{"compound": "TiW7", "space_group": "P4/mmm", "system": "(102) surface", "method": "r²SCAN", "specific surface energy [J m-2]": 3.67}
{"compound": "trigonal potassium lithium cobalt hydride (K2LiCoH6)", "space_group": "#164", "method": "r²SCAN", "average QTAIM charge of K [e]": 0.82, "average QTAIM charge of Li [e]": 0.86, "average QTAIM charge of Co [e]": 0.41, "average QTAIM charge of H [e]": -0.48}
{"compound": "rhombohedral rubidium thallium vanadium iodide (Rb2TlVI6)", "space_group": "#148", "method": "r²SCAN+U+rVV10", "magnitude of C_Q(I) [MHz]": 549, "max. NQR freq. (I) [MHz]": 163}
{"compound": "tetragonal intermetallic ScRhIn4Ga", "space_group": "#123", "method": "r²SCAN", "shear modulus μ [GPa]": 37.6, "Young's modulus [GPa]": 98.3, "Poisson coefficient": 0.31, "ρ_calc [g/cc]": 7.70, "B [GPa]": 84.8, "A_U": 0.33}